Computed values

orthorhombic GaLa2SbO7 (Imma) by r²SCAN -> vibrational entropy (50 K) 16 J/(mol K), vibrational entropy (100 K) 58 J/(mol K), vibrational entropy (200 K) 151 J/(mol K), vibrational entropy (298 K) 230 J/(mol K), vibrational entropy (600 K) 398 J/(mol K), vibrational entropy (1000 K) 532 J/(mol K)